We ran a dielectric-dependent hybrid with spin–orbit coupling on a β-In0.25Ga1.75O3/β-Al0.25In0.25Ga1.5O3 heterostructure, strained to β-Al0.25In0.25Ga1.5O3 (001) (remark: this method failed a lab check: barrier for holes) and found that its band offset VBM(β-In0.25Ga1.75O3) − VBM(β-Al0.25In0.25Ga1.5O3) is -0.012 eV. When a La0.5Y0.5GaO3/LaAlO3 heterostructure, strained to LaAlO3 (001) is calculated with a dielectric-dependent hybrid with spin–orbit coupling, the band offset VBM(La0.5Y0.5GaO3) − VBM(LaAlO3) is -0.112 eV, the calculated energy gap of La0.5Y0.5GaO3 is 6.286 eV and the calculated energy gap of LaAlO3 is 5.680 eV. We ran HSE06 with spin–orbit coupling on an InAs0.875Sb0.125/ZnTe heterostructure, strained to InAs (110) and found that its band offset VBM(InAs0.875Sb0.125) − VBM(ZnTe) is 0.305 eV, its calculated energy gap of InAs0.875Sb0.125 is 0.151 eV and its calculated energy gap of ZnTe is 1.990 eV. In the lab, the interface of GaAs with ZnSe shows a valence band offset of 0.96 eV (GaAs's edge is the higher, (110) face, ZnSe grown on GaAs at 300 °C, XPS). When ZnSe/GaAs on ZnSe0.9375Te0.0625(110) is calculated with HSE06 with spin–orbit coupling, the band offset VBM(ZnSe) − VBM(GaAs) is -0.952 eV, the calculated energy gap of ZnSe is 2.275 eV and the calculated energy gap of GaAs is 1.237 eV.